compound  space group  theory  width of the energy range where the principal components of Re ε differ in sign [eV]  average imaginary part of the interband relative permittivity (800–2500 nm)
BiRhBaAs  P4/nmm  r²SCAN+rVV10  0.67  14